Simulation summary

Within r2SCAN, Ag2PO4 [I4/mmm, No. 139] is found to have a mean phonon frequency of 374 cm⁻¹, a first-moment Debye temperature of 717 K, a largest gap in the vibrational density of states (VDOS) of 338 cm⁻¹, a zero-point vibrational energy of 69.5 meV per atom and a cv at 298 K of 0.416 J g⁻¹ K⁻¹.

Within r2SCAN, YS2 [C2/m, No. 12] is found to have an Y-projected ⟨ωph⟩ of 149 cm⁻¹ and a S-projected ⟨ωph⟩ of 244 cm⁻¹.

Within r2SCAN+U, LaCoIrO6 [P312, No. 149] is found to have a La-projected ⟨ωph⟩ of 109 cm⁻¹, a Co-projected ⟨ωph⟩ of 326 cm⁻¹, an Ir-projected ⟨ωph⟩ of 200 cm⁻¹ and an O-projected ⟨ωph⟩ of 449 cm⁻¹.

TiP-type ZrAs was studied in r2SCAN, where its Zr-projected ⟨ωph⟩ equals 159 cm⁻¹ and its As-projected ⟨ωph⟩ equals 191 cm⁻¹.

Within r2SCAN+rVV10, Ba2SrCaTe4 [P2/m] is found to have a Ba-projected ⟨ωph⟩ of 84 cm⁻¹, a Sr-projected ⟨ωph⟩ of 108 cm⁻¹, a Ca-projected ⟨ωph⟩ of 140 cm⁻¹ and a Te-projected ⟨ωph⟩ of 87 cm⁻¹.

Within r2SCAN, Ti2Sn3O10 [Cmm2, No. 35] is found to have a Ti-projected ⟨ωph⟩ of 283 cm⁻¹, a Sn-projected ⟨ωph⟩ of 209 cm⁻¹ and an O-projected ⟨ωph⟩ of 455 cm⁻¹.

Within r2SCAN+rVV10, In6Se7 [P2_1/m, No. 11] is found to have an In-projected ⟨ωph⟩ of 99 cm⁻¹ and a Se-projected ⟨ωph⟩ of 132 cm⁻¹.

Within r2SCAN, YAsP4 [P21/m] is found to have an Y-projected ⟨ωph⟩ of 141 cm⁻¹, an As-projected ⟨ωph⟩ of 164 cm⁻¹ and a P-projected ⟨ωph⟩ of 305 cm⁻¹.